Calculated properties

Within PET-OMAD-S (machine-learned potential), Ir3Cu in P-6m2, No. 187 is found to have a lowest optical phonon at the zone centre (negative if imaginary) of 84.58 cm⁻¹.
Within vdW-DF-cx, ordered Mg0.5Zn0.5Se in P3m1, No. 156 (-1.6% equibiaxial strain in (0001)) is found to have a lowest optical phonon at the zone centre (negative if imaginary) of 57.80 cm⁻¹.
Within PBEsol, BeZn2S2Se in P3m1 (+1.5% biaxial strain in the (0001) plane) is found to have a lowest optical phonon at the zone centre (negative if imaginary) of 57.22 cm⁻¹, a mean lattice thermal conductivity at 300 K of 9.213 W/(m K), a lattice thermal conductivity across the c axis at 300 K of 9.896 W/(m K), a lattice thermal conductivity along the c axis at 300 K of 7.846 W/(m K) and a mean lattice thermal conductivity at 300 K with a single isotope of each element of 9.557 W/(m K).
HfV2Si6 in C222, No. 21 was studied in PET-OMAD-S (machine-learned potential), where its lowest optical phonon at the zone centre (negative if imaginary) equals 120.9 cm⁻¹.